rhombohedral CdCl2 (0001) on top of InSe (0001) (P-6m2) by r2SCAN+rVV10 => work of separation 0.23 J m⁻², shortest distance across the interface 3.81 Å, interface dipole 0.01 eV
HfCr4Al3 (P4/mmm) by PBEsol+DMFT => largest screened d-shell local moment in the paramagnetic phase 2.792 μ_B, largest instantaneous d-shell magnetic moment 3.211 μ_B
CaNiF4 (No. 15) by HSE06 hybrid DFT => calculated Eg^dir 5.79 eV
Sc6BiSb2As3 (No. 12) by HSE06 hybrid DFT => calculated Eg^SOC 0.00 eV
Ba3Al2GeSi, (100) film, about 11 Å thick (on the ordered crystal's own axes), with Cd for the outermost Al by BEEF-vdW => N(E) within ~0.2 eV of EF 0.727 states/eV per atom
phosphophyllite (Zn2Fe(PO4)2·4H2O) by r2SCAN+U => electron effective mass along a direction 11° from [001] 0.47 m_e, electron m* (∥ b) 0.48 m_e, effective mass of conduction electrons along a direction inclined 11° to the reciprocal lattice vector a* 0.52 m_e
half-Heusler LiMgAs, holes by r2SCAN + SOC => Seebeck coefficient S at T = 300 K and doping concentration 1e+18 cm⁻³ 527 uV/K, Seebeck coefficient S at T = 300 K and doping concentration 1e+19 cm⁻³ 332 uV/K, Seebeck coefficient S at T = 300 K and doping concentration 1e+20 cm⁻³ 160 uV/K, Seebeck coefficient S at T = 300 K and doping concentration 1e+21 cm⁻³ 58 uV/K
CsK2NpO4 (C2/m) by r2SCAN meta-GGA => μ0M 0.14 T
Sc3FeAl3Si2 (No. 189) by r2SCAN + SOC => magnetocrystalline anisotropy K 0.075 MJ/m³, magnetocrystalline energy 0.070 meV per magnetic atom
C6H10O5 (No. 4) by r2SCAN+rVV10 shifted to the HSE06 gap => n∞ 1.58, ε∞ 2.50, refractive index at 589 nm 1.59, double refraction at long wavelengths 0.078, birefringence at 589 nm 0.083, constringence 71
Ca2Ti6O11N2 (No. 8) by r2SCAN meta-GGA => calculated Eg^dir 2.45 eV
B4N3P (No. 156) by PET-OMat-S (machine-learned potential) => Hill shear modulus 104.2 GPa, isotropic Young's modulus in the Voigt–Reuss–Hill (VRH) scheme 275.8 GPa, c11 325.7 GPa, c12 252.1 GPa, c13 127.3 GPa, c33 721.7 GPa
BaMg3Ge8O20 (No. 6) by r2SCAN meta-GGA => mass density 5.394 g/cm³, average nearest-neighbor distance ⟨dNN⟩ 1.892 Å, lattice constant a 7.408 Å, length of lattice vector b 5.695 Å, unit-cell parameter c 8.109 Å, β (conventional cell) 90.58 degrees
Ca11Cu4In9 (Cmmm) by r2SCAN meta-GGA => partial DOS of Ca 3d states at EF per eV and Ca atom 0.40, partial DOS of Cu 3d states at EF per eV and Cu atom 0.045, partial DOS of In 5s states at EF per eV and In atom 0.034, partial DOS of In 5p states at EF per eV and In atom 0.41
MnCo3 (No. 59) by r2SCAN meta-GGA => unscreened Drude plasma frequency ħω_p 5.46 eV, lowest principal unscreened plasma frequency 4.97 eV, lowest plasmon energy 10.27 eV, −Re(ε)/Im(ε) at a wavelength of 633 nm 0.20, solar absorptance at zero transmittance 35 %, T_lum (film thickness 10 nm) 18 %
SrAgSi (No. 119), substitutional gold on the silver site (Au(Ag)), 1 out of 10 by PET-OMAD-S (machine-learned potential) => substitution energy E_sub -0.86 eV
BaMn2(P2O7)2 (P-1) by HSE06 hybrid DFT => ε∞ 2.91, refr. index 1.70, birefringence 0.143, below-bandgap Fresnel reflectance 0.068, electronic dipole polarizability 26.2 Å³ per formula unit
NaCdAs (No. 62), (001) slab, 4.0 Å thick film by DFT-LDA => E_vac − E_CBM 2.54 eV
zinc-blende MgTe, substitutional iodine on the tellurium site (I(Te)) by r2SCAN+rVV10 with HSE06 band edges => photoluminescence linewidth at 300 K for recombination of a valence-band hole with the defect in charge state 0 0.48 eV
C19H12F6O (No. 7) by r2SCAN+rVV10 => electric field gradient Vzz at O -16.7 ×10²¹ V/m², η of the EFG at O 0.13, modulus of the oxygen nuclear quadrupole coupling e²Qq/h 10.4 MHz, O NQR frequency ν_NQR (highest line) 3.10 MHz
PtTiO4 (No. 109), holes by r2SCAN + SOC (remark: The undoped crystal's own electrons and holes change the coefficient by 10 μV/K or more up to 10¹⁹ per cm³ at 900 K, and the second set's often at heavier doping and lower temperature too. Those values hang on the gap, and on giving electrons and holes the same relaxation time. r2SCAN usually makes a gap too narrow. HSE06 gives these bands a gap of 2.34 eV) => (S²σ/τ)_max at T = 300 K 11 ×10¹⁰ W/(m K² s), (S²σ/τ)_max at T = 600 K 21 ×10¹⁰ W/(m K² s), (S²σ/τ)_max at T = 900 K 26 ×10¹⁰ W/(m K² s)
SrSn3S4 (No. 6) by r2SCAN+rVV10 => calculated minimum direct band gap with spin-orbit coupling 1.24 eV
PbVF5 (No. 87) by r2SCAN+U => Pb 6s orbital occupancy per atom 1.9, mean energy of the filled lead 6s states measured from the valence band edge -6.72 eV, Pb 6p orbital occupancy per atom 0.6, mean energy of the filled lead 6p states measured from the valence band edge -5.65 eV, V 3d orbital occupancy per atom 2.9, mean energy of the filled vanadium 3d states measured from the valence band edge -2.62 eV
NaY(PO4)F (No. 12), substitutional sulfur on the fluorine site (S(F)) by r2SCAN with HSE06 band edges (remark: further charges may be stable) => (0/1-) level relative to the valence band maximum 3.32 eV, (0/1-) level's depth below the conduction band minimum 4.20 eV
Ba5Ru2O9Cl2 (P63/mmc) by r2SCAN meta-GGA => mean Ba on-site force constant 93 N/m, mean Ru on-site force constant 581 N/m, mean O on-site force constant 169 N/m, mean Cl on-site force constant 30 N/m
SrBiBS4 (C2/m) by r2SCAN + SOC => intrinsic thermopower along the most conductive direction at 900 K -448 uV/K, Seebeck coeff. (intrinsic, 2nd most conductive direction, 900 K) 930 uV/K, undoped Seebeck coefficient along the third-best conducting direction at 900 K -26 uV/K
K4NiPdTe4 (No. 12) by DFT (PBEsol) => atomic volume 31.0 Å3/atom
Ti6AlSb2 (No. 189) by r2SCAN meta-GGA => shear modulus of elasticity 57.0 GPa, Young modulus 147 GPa, Poisson ratio (ν) 0.29, mass density 5.61 g/cm³, bulk modulus (K) 113 GPa, A^U 0.30
tetragonal AgInS2, substitutional nitrogen on the sulfur site (N(S)) by HSE06 hybrid DFT => (1+/0) level relative to the valence band maximum 0.11 eV, (1+/0) level's depth below the conduction band minimum 1.42 eV, (0/1-) level relative to the valence band maximum 0.67 eV, (0/1-) level's depth below the conduction band minimum 0.85 eV
I-42d CuAlSe2(110) on P-4m2 Ga2AsP(100) [zincblende (110)] by HSE06 hybrid DFT (remark: not checked against measurements) => VBM of the film relative to the substrate -0.40 eV, CBM of the film relative to the substrate 0.14 eV
LiCrSi2O6 (No. 15) by r2SCAN+U => formation energy -2.85 eV atom⁻¹
Mn2VSe4 (C2/m) by r2SCAN + SOC => magnetocrystalline anisotropy K 0.10 MJ/m³, magnetocrystalline energy 0.030 meV per magnetic atom, magnetocrystalline anisotropy field μ₀H_A 0.29 T, magnetic hardness parameter κ 0.40, theoretical limit of the magnetic energy product (BH)_max 139 kJ/m³, spin magnetization μ₀M 0.90 T